compound  symmetry  functional  unit cell volume (hexagonal axes) [Å³]  number of atoms in the cell  volume per atom [Å³]
rhombohedral Co4As3PSeS3  R3, No. 146  DFT-HSE06  513.1  36  14.25